{"compound": "Nb2Fe3Co", "space_group": "P63/mmc", "method": "r2SCAN", "unit cell volume [Å³]": 163.1, "number of atoms in the cell": 12, "volume per atom [Å³]": 13.59}
{"compound": "Sc4Fe2O", "space_group": "No. 139", "method": "r2SCAN", "unit cell volume (Z = 2) [Å³]": 247.5, "volume per atom [Å³]": 17.68}
{"compound": "La4Mn5Si4O22", "space_group": "C2/m", "method": "r2SCAN+U", "unit cell volume [Å³]": 838.6, "number of formula units Z": 2}
{"compound": "BaRh2Ge2", "space_group": "No. 139", "method": "r2SCAN", "unit cell volume (10 atoms) [Å³]": 214.0}
{"compound": "BaSr3Sn4O12", "space_group": "No. 229", "method": "SevenNet-l3i5 (machine-learned potential)", "unit cell volume [Å³]": 563.8, "number of formula units Z": 2}
{"compound": "Pb2Cd2SnSe5", "space_group": "No. 160", "method": "PET-OMAD-S (machine-learned potential)", "unit cell volume (hexagonal axes) [Å³]": 763.2, "number of atoms in the cell": 30}
{"compound": "AlN", "space_group": "Fm-3m", "method": "WC", "unit cell volume (Z = 4) [Å³]": 66.92}
{"compound": "V2Re3B3", "space_group": "I4cm", "method": "r2SCAN", "unit cell volume [Å³]": 344.0, "number of formula units Z": 4}
{"compound": "L10 CoPd", "method": "EAM (force field)", "unit cell volume (Z = 1) [Å³]": 26.35, "volume per atom [Å³]": 13.17}
{"compound": "BaPd2Al5", "space_group": "No. 71", "method": "r2SCAN", "unit cell volume [Å³]": 317.6, "number of atoms in the cell": 16}
{"compound": "ScAlO3", "space_group": "R3c", "method": "rigid-ion Morse (force field)", "unit cell volume (hexagonal axes) [Å³]": 301.2, "number of atoms in the cell": 30, "volume per atom [Å³]": 10.04}
{"compound": "ScPd7Si2", "space_group": "No. 139", "method": "r2SCAN", "unit cell volume [Å³]": 308.8, "number of formula units Z": 2}
{"compound": "La2Ag4ZnIn3", "space_group": "Amm2", "method": "PET-OMAD-S (machine-learned potential)", "unit cell volume [Å³]": 461.0, "number of atoms in the cell": 20}
{"compound": "lead chlorobromide (PbBrCl)", "space_group": "No. 62", "method": "HSEsol", "unit cell volume [Å³]": 321.1, "number of formula units Z": 4}
{"compound": "Ta6PdBiSe", "space_group": "No. 99", "method": "rev-vdW-DF2", "unit cell volume (18 atoms) [Å³]": 348.7}
{"compound": "BaAs", "space_group": "No. 187", "method": "r2SCAN+D3(BJ)", "unit cell volume [Å³]": 143.4, "number of atoms in the cell": 4}